Calculated properties

At the r2SCAN with HSE06 band edges level, Al on Sc's site in zircon-type ScPO4 (I41/amd) (in the growth that favours it most) (remark: further charges may be stable) shows an E_f(q = +2, EF = E_VBM) of 1.29 eV, an E_f(q = +1, EF = E_VBM) of 1.17 eV and an E_f(q = 0, EF = E_VBM) of 1.94 eV.